Computed values

crystal; symmetry; method; conventional cell volume [Å³]; number of atoms in the cell
Sn3SSe2; No. 164; DFT-PBEsol; 152.6; 6